Simulation summary

[r2SCAN] Ta3W4 [I4/mmm]: total magnetic moment per atom = 0.0 μB/atom